Simulation summary

Compound; Symmetry; Functional; Remark; Energy of mixing ΔE_mix (reference states: MgB2 and TiB2, both in space group P6/mmm) [meV/atom]
Ti3MgB8; P6/mmm; DFT-LDA; doubtful: it includes the strain energy of another functional's geometry; 46.23